We ran DFT-r2SCAN on La₃ONS₂ (C2/m) and found that its elastic tensor component C46 is 9.9 GPa.

We ran r²SCAN+rVV10 on C₁₄H₁₄CuN₄O₈ (P1̄) and found that its elastic tensor component C44 is 6.7 GPa, its elastic tensor component C55 is 15.6 GPa, its elastic tensor component C66 is 6.3 GPa, its elastic tensor component C14 is -7.1 GPa, its elastic tensor component C15 is -5.4 GPa and its elastic tensor component C16 is 1.5 GPa.

We ran DFT-r2SCAN on Zn₄Pd₃Mg₂ (C2/m) and found that its elastic tensor component C44 is 74.4 GPa, its elastic tensor component C55 is 45.3 GPa, its elastic tensor component C66 is 55.6 GPa, its elastic tensor component C15 is 19.6 GPa, its elastic tensor component C25 is 9.3 GPa and its elastic tensor component C35 is -27.6 GPa.

When PtGeSe₄ (C2/m) is calculated with r²SCAN+rVV10, the elastic tensor component C11 is 38.5 GPa, the elastic tensor component C12 is 20.1 GPa, the elastic tensor component C13 is 19.2 GPa, the elastic tensor component C22 is 147 GPa, the elastic tensor component C23 is 41.1 GPa and the elastic tensor component C33 is 153 GPa.

We ran r²SCAN+U on FeMnLaCaO₆ (Pc) and found that its elastic tensor component C44 is 104 GPa, its elastic tensor component C55 is 102 GPa, its elastic tensor component C66 is 90.0 GPa, its elastic tensor component C15 is -3.6 GPa, its elastic tensor component C25 is -0.6 GPa and its elastic tensor component C35 is 2.5 GPa.

When Al₄IrLa (Pmma) is calculated with DFT-r2SCAN, the elastic tensor component C44 is 70.6 GPa, the elastic tensor component C55 is 45.0 GPa and the elastic tensor component C66 is 87.5 GPa.

We ran DFT-r2SCAN on Pd₂Zr₄N (Fd3̄m) and found that its elastic tensor component C11 is 259 GPa, its elastic tensor component C12 is 117 GPa and its elastic tensor component C44 is 55.4 GPa.

When Hg₂Sr (Imma) is calculated with DFT-r2SCAN, the elastic tensor component C11 is 74.1 GPa, the elastic tensor component C12 is 19.5 GPa, the elastic tensor component C13 is 37.3 GPa, the elastic tensor component C22 is 34.3 GPa, the elastic tensor component C23 is 15.0 GPa and the elastic tensor component C33 is 60.4 GPa.

When TiMnS₄ (P2/m) is calculated with r²SCAN+rVV10, the elastic tensor component C11 is 132 GPa, the elastic tensor component C12 is 24.4 GPa, the elastic tensor component C13 is 11.0 GPa, the elastic tensor component C22 is 148 GPa, the elastic tensor component C23 is 10.7 GPa and the elastic tensor component C33 is 37.7 GPa.

We ran DFT-r2SCAN on Mg₂SrSi (P4/nmm) (remark: elastically unstable) and found that its elastic tensor component C11 is 82.7 GPa, its elastic tensor component C12 is 15.9 GPa, its elastic tensor component C13 is 18.9 GPa, its elastic tensor component C33 is 87.6 GPa, its elastic tensor component C44 is -2.4 GPa and its elastic tensor component C66 is 32.6 GPa.

We ran DFT-r2SCAN on Ca3YPt4 (I4/mmm) and found that its elastic tensor component C11 is 134 GPa, its elastic tensor component C12 is 58.4 GPa, its elastic tensor component C13 is 62.2 GPa, its elastic tensor component C33 is 126 GPa, its elastic tensor component C44 is 36.6 GPa and its elastic tensor component C66 is 32.6 GPa.

We ran DFT-r2SCAN on Ba3Zn4Ge2 (C2/m) and found that its elastic tensor component C46 is -2.8 GPa.

We ran DFT-r2SCAN on Zn₆Ba₃Si₄TeO₂₀ (C2/m) and found that its elastic tensor component C46 is 4.4 GPa.

We ran r²SCAN+U on W₂MnYO₈ (P1̄) and found that its elastic tensor component C44 is 40.0 GPa, its elastic tensor component C55 is 59.4 GPa, its elastic tensor component C66 is 55.4 GPa, its elastic tensor component C14 is -2.4 GPa, its elastic tensor component C15 is 1.2 GPa and its elastic tensor component C16 is 2.5 GPa.

When ScHf2 (C2/c) is calculated with DFT-r2SCAN, the elastic tensor component C11 is 167 GPa, the elastic tensor component C12 is 52.5 GPa, the elastic tensor component C13 is 51.7 GPa, the elastic tensor component C22 is 165 GPa, the elastic tensor component C23 is 49.7 GPa and the elastic tensor component C33 is 170 GPa.

We ran r²SCAN+rVV10 on C₇H₇LiO₄ (P2₁/c) and found that its elastic tensor component C44 is 4.4 GPa, its elastic tensor component C55 is 6.0 GPa, its elastic tensor component C66 is 10.6 GPa, its elastic tensor component C15 is -4.4 GPa, its elastic tensor component C25 is 1.8 GPa and its elastic tensor component C35 is -3.5 GPa.

We ran DFT-r2SCAN on CoNb₄As (P4/mcc) and found that its elastic tensor component C11 is 333 GPa, its elastic tensor component C12 is 122 GPa, its elastic tensor component C13 is 132 GPa, its elastic tensor component C33 is 338 GPa, its elastic tensor component C44 is 102 GPa and its elastic tensor component C66 is 106 GPa.

When RhZnSr₃O₆ (R3̄c) is calculated with DFT-r2SCAN, the elastic tensor component C11 is 202 GPa, the elastic tensor component C12 is 83.9 GPa, the elastic tensor component C13 is 64.3 GPa, the elastic tensor component C33 is 238 GPa, the elastic tensor component C44 is 38.1 GPa and the elastic tensor component C14 is -2.8 GPa.

When Sn₃PtCa₂ (Cm) is calculated with DFT-r2SCAN, the elastic tensor component C46 is -3.5 GPa.

We ran DFT-r2SCAN on ZrTi3As2P2 (P3m1) and found that its elastic tensor component C11 is 220 GPa, its elastic tensor component C12 is 82.1 GPa, its elastic tensor component C13 is 94.6 GPa, its elastic tensor component C33 is 245 GPa, its elastic tensor component C44 is 128 GPa and its elastic tensor component C14 is -4.1 GPa.

When Mg₁₅Y (P6̄m2) is calculated with DFT-r2SCAN, the elastic tensor component C11 is 62.7 GPa, the elastic tensor component C12 is 37.0 GPa, the elastic tensor component C13 is 17.6 GPa, the elastic tensor component C33 is 85.5 GPa and the elastic tensor component C44 is 23.1 GPa.

When Au₂Sr₃Ge₂ (C2/m) is calculated with DFT-r2SCAN, the elastic tensor component C46 is 3.0 GPa.

When C₂H₃KN₄O₄ (P2₁/c) is calculated with r²SCAN+rVV10, the elastic tensor component C46 is -0.2 GPa.

When Ag2MgSnTe4 (I-4) is calculated with r²SCAN+rVV10, the elastic tensor component C16 is -0.2 GPa.

When Ru₂Ti₃ (P4/mmm) is calculated with DFT-r2SCAN, the elastic tensor component C11 is 385 GPa, the elastic tensor component C12 is 102 GPa, the elastic tensor component C13 is 110 GPa, the elastic tensor component C33 is 308 GPa, the elastic tensor component C44 is 88.0 GPa and the elastic tensor component C66 is 73.7 GPa.

When RuMgBaP (P4/nmm) is calculated with r²SCAN+rVV10 (remark: elastically unstable), the elastic tensor component C11 is 107 GPa, the elastic tensor component C12 is 52.5 GPa, the elastic tensor component C13 is 18.5 GPa, the elastic tensor component C33 is 70.5 GPa, the elastic tensor component C44 is -4.3 GPa and the elastic tensor component C66 is 69.0 GPa.

When Er3Pd7P4 (C2/m) is calculated with DFT-r2SCAN, the elastic tensor component C46 is -3.5 GPa.

When CdSn₂F₆·6H₂O (P1̄) is calculated with r²SCAN+rVV10, the elastic tensor component C24 is 0.7 GPa, the elastic tensor component C25 is -0.2 GPa, the elastic tensor component C26 is 1.1 GPa, the elastic tensor component C34 is -5.3 GPa, the elastic tensor component C35 is 0.2 GPa and the elastic tensor component C36 is 1.0 GPa.

We ran DFT-r2SCAN on GaCo₅Y₅ (Cmcm) and found that its elastic tensor component C11 is 133 GPa, its elastic tensor component C12 is 63.1 GPa, its elastic tensor component C13 is 59.7 GPa, its elastic tensor component C22 is 90.4 GPa, its elastic tensor component C23 is 58.2 GPa and its elastic tensor component C33 is 125 GPa.

We ran r²SCAN+rVV10 on ordered La₂BiAs₀.₅P₀.₅ (P2/m) and found that its elastic tensor component C44 is 52.0 GPa, its elastic tensor component C55 is 51.7 GPa, its elastic tensor component C66 is 36.2 GPa, its elastic tensor component C15 is -17.6 GPa, its elastic tensor component C25 is 17.8 GPa and its elastic tensor component C35 is 0.1 GPa.

When C₆H₁₀N₃O₆PZn (P1̄) is calculated with r²SCAN+rVV10, the elastic tensor component C45 is 2.6 GPa, the elastic tensor component C46 is 0.9 GPa and the elastic tensor component C56 is -1.9 GPa.

When Al₅Co₂Sr (Immm) is calculated with DFT-r2SCAN, the elastic tensor component C44 is 39.4 GPa, the elastic tensor component C55 is 52.3 GPa and the elastic tensor component C66 is 73.5 GPa.